With r²SCAN+rVV10, we obtain for CuC₆O₆S₂F₄·6H₂O (P-1, No. 2) a shortest H–O bond length of 0.97 Å, a shortest C–F bond length of 1.33 Å, a smallest carbon–carbon separation d_min of 1.39 Å, a shortest O–S bond length of 1.45 Å and a shortest Cu–O bond length of 1.95 Å.